Simulation summary

HSE predicts that the (101) chalcopyrite ZnGeSb2 surface (half a plane of Sb termination above Zn, Sb and Ge, from the bulk band edges) has a surface ionisation energy of 4.31 eV.

HSE predicts that the (201) surface of brannerite-type ZnV2O6 [C2/m] (ending in O over O, from the bulk band edges) has a surface ionisation energy of 9.46 eV.